First-principles data

formula  space group  functional  remark  result
SrAl2(P2O7)2  P-1  DFT (r2SCAN)  -  volume of the conventional unit cell 239.6 Å³; number of atoms in the cell 21
TlTaF6  R-3m  DFT-PBEsol  -  volume of the conventional unit cell (hexagonal axes) 413.0 Å³; number of formula units Z 3
Nb2WRe  Fm-3m  DFT (r2SCAN)  -  volume of the conventional unit cell (Z = 4) 264.0 Å³
CdSiO3  R-3  DFT (LDA)  -  volume of the conventional unit cell (hexagonal axes) 304.4 Å³; number of atoms in the cell 30
Pb3SSe2  P-3m1  vdW-DF3-opt2  -  volume of the conventional unit cell (Z = 1) 169.3 Å³
BaCuAs  Cmcm  MACE-MPA-0 (machine-learned potential)  -  volume of the conventional unit cell (Z = 4) 307.7 Å³; volume per atom 25.64 Å³
Th(SeO3)2  P2_1/c  DFT (r2SCAN)  -  volume of the conventional unit cell 559.8 Å³; number of atoms in the cell 36
Fe3Ni  P4/mmm  DFT-PBEsol  -  volume of the conventional unit cell 44.24 Å³; number of formula units Z 1
Ag3In2Sn3  R-3m  hybrid DFT (HSE06)  doubtful: it relaxed to a cell whose proportions differ from the given one's by over 8%  volume of the conventional unit cell (hexagonal axes, Z = 3) 553.4 Å³
KAlHf2O6  P4/mmm  DFT-PBEsol  -  volume of the conventional unit cell 130.1 Å³; number of formula units Z 1; volume per atom 13.01 Å³
Cu2TcCl6  R-3  r²SCAN+rVV10  -  volume of the conventional unit cell (hexagonal axes) 570.2 Å³; number of formula units Z 3; volume per atom 21.12 Å³
Pb3Sn2MgS6  C2/m  PET-OMAD-S (machine-learned potential)  -  volume of the conventional unit cell 568.2 Å³; number of formula units Z 2